Simulation summary

With r2SCAN, we obtain for AlIr₂Mn₂ [I4/mmm, tetragonal] an E(lowest collinear) − E(noncollinear) of 5.1 meV per magnetic atom, an energy gain of noncollinear order at fixed geometry of 3.8 meV per magnetic atom, a noncoplanar stabilization energy relative to the most stable coplanar or collinear spin configuration of 0.0 meV per magnetic atom, an E(trial's own order) − E(lowest order found, collinear or not) of 5.1 meV per magnetic atom, an angle between the nearest non-collinear spins of 121 ° and a net moment per magnetic atom from an unconstrained noncollinear calculation of 0.00 μB.